Computed values

Within LDA, famatinite-type In₀.₂₅Ga₀.₇₅P (in the InAl₃P₄ lattice) is found to have a hole effective mass (harmonic mean over directions) of 0.199 m0. ordered Sc₀.₅Ga₀.₅N (space group P3m1) (under biaxial strain of -1% in the (0001) plane) was studied in PBEsol, where its hole effective mass (harmonic mean over directions) equals 2.519 m0, its Voigt–Reuss–Hill shear modulus equals 57.94 GPa, its Hill Young's modulus EH equals 155.7 GPa, its elastic stiffness coefficient c11 equals 268.5 GPa and its elastic stiffness coefficient c12 equals 126.4 GPa.